{"compound": "PtGa4", "space_group": "Ccce", "method": "PET-OMat-S (machine-learned potential)", "remark": "doubtful: it relaxed to a cell whose proportions differ from the given one's by over 8%", "unit cell volume (Z = 4) [Å³]": 383.9}
{"compound": "Hf2AsO2Br", "space_group": "P2_1", "method": "DFT (PBE)", "unit-cell volume (Z = 2) [Å³]": 201.0}
{"compound": "InGaSSe2", "space_group": "Cc", "method": "r2SCAN meta-GGA", "volume of the unit cell (20 atoms) [Å³]": 613.4}
{"compound": "SnCN2", "space_group": "P6_3/mmc", "method": "DFT (PBEsol)", "volume of the unit cell [Å³]": 128.7, "number of atoms in the cell": 8}
{"compound": "In2GaBP4", "space_group": "Pmm2", "method": "PET-OMAD-S (machine-learned potential)", "cell volume V (8 atoms) [Å³]": 160.2}
{"compound": "In3GaP4", "space_group": "Amm2", "method": "DFT (PBE)", "unit cell volume [Å³]": 402.8, "number of atoms in the cell": 16}
{"compound": "Sc2RhPd", "space_group": "Immm", "method": "BEEF-vdW", "cell volume (Z = 2) [Å³]": 141.5, "volume per atom [Å³]": 17.69}
{"compound": "Y2HfPt3Si4", "space_group": "P-4m2", "method": "r2SCAN meta-GGA", "conventional cell volume (Z = 1) [Å³]": 180.5}
{"compound": "IrCoNi2Si8", "space_group": "P2/m", "method": "MS2", "cell volume [Å³]": 161.1, "number of atoms in the cell": 12}
{"compound": "YWB4", "space_group": "Pbam", "method": "r2SCAN meta-GGA", "unit cell volume [Å³]": 254.4, "number of formula units Z": 4, "volume per atom [Å³]": 10.60}
{"compound": "titanium dioxide", "space_group": "P-3m1", "method": "HSE06 hybrid DFT", "volume of the conventional unit cell (3 atoms) [Å³]": 42.12, "volume per atom [Å³]": 14.04}
{"compound": "Sc2Mg2Pd", "space_group": "I4/mmm", "method": "r2SCAN meta-GGA", "cell volume [Å³]": 211.2, "number of atoms in the cell": 10, "volume per atom [Å³]": 21.12}
{"compound": "TaW3Mo4", "space_group": "Pmmm", "method": "PET-OMat-S (machine-learned potential)", "volume of the conventional unit cell (8 atoms) [Å³]": 129.5}
{"compound": "Mg2TiO4", "space_group": "P4122", "method": "HSE06 hybrid DFT", "unit cell volume (28 atoms) [Å³]": 298.9}
{"compound": "inverse spinel nickel aluminate", "space_group": "Imma", "method": "r2SCAN meta-GGA", "volume of the conventional unit cell (Z = 4) [Å³]": 259.3}
{"compound": "KNbS2", "space_group": "P6_3/mmc", "method": "HSEsol", "unit cell volume [Å³]": 154.0, "number of formula units Z": 2}
{"compound": "Hg4S3Se", "space_group": "Pm", "method": "DFT (PBEsol)", "cell volume [Å³]": 209.6, "number of atoms in the cell": 8, "volume per atom [Å³]": 26.20}
{"compound": "Nd6U12Pt23", "space_group": "P-3", "method": "r2SCAN meta-GGA", "volume of the unit cell (Z = 1) [Å³]": 897.9, "volume per atom [Å³]": 21.90}
{"compound": "Fe5O8", "space_group": "P-1", "method": "r2SCAN+U", "cell volume (13 atoms) [Å³]": 133.1}
{"compound": "Cd3Pd", "space_group": "I4/mmm", "method": "BLYP", "cell volume V [Å³]": 165.0, "number of atoms in the cell": 8, "volume per atom [Å³]": 20.63}
{"compound": "LaTaNi2Ge2", "space_group": "P-3m1", "method": "HSE06 hybrid DFT", "unit cell volume [Å³]": 105.7, "number of formula units Z": 1, "volume per atom [Å³]": 17.61}
{"compound": "aluminum antimonide", "space_group": "Pa-3", "method": "DFT (PBEsol)", "unit cell volume (Z = 8) [Å³]": 422.9}
{"compound": "Si3As4", "space_group": "P-43m", "method": "r2SCAN meta-GGA", "cell volume V [Å³]": 151.6, "number of atoms in the cell": 7}
{"compound": "tetragonal molybdenum disilicide", "method": "optB88-vdW", "unit cell volume (6 atoms) [Å³]": 83.68}
{"compound": "La2Pt6SnB", "space_group": "R-3m", "method": "r2SCAN meta-GGA", "conventional cell volume (hexagonal axes) [Å³]": 582.6, "number of formula units Z": 3}
{"compound": "Al4SbN3", "space_group": "Cm", "method": "r2SCAN meta-GGA", "conventional cell volume (Z = 2) [Å³]": 237.8}
{"compound": "SrPbSO6", "space_group": "P312", "method": "HISS+SOC", "unit cell volume (Z = 1) [Å³]": 117.5}
{"compound": "AlBAs2", "space_group": "C2/m", "method": "PET-MAD-S 1.6 (machine-learned potential)", "unit cell volume [Å³]": 290.0, "number of atoms in the cell": 16}
{"compound": "NOCl", "space_group": "Pnma", "method": "r2SCAN+D3(BJ)", "cell volume V (12 atoms) [Å³]": 215.9}
{"compound": "MgCdO2", "space_group": "I-42d", "method": "DFT-LDA", "volume of the conventional unit cell [Å³]": 212.6, "number of formula units Z": 4, "volume per atom [Å³]": 13.29}
{"compound": "YInGa2N4", "space_group": "P3m1", "method": "WC", "volume of the unit cell (Z = 1) [Å³]": 113.6}
{"compound": "NbMo6", "space_group": "Fmmm", "method": "PET-OMAD-S (machine-learned potential)", "volume of the unit cell (28 atoms) [Å³]": 436.9}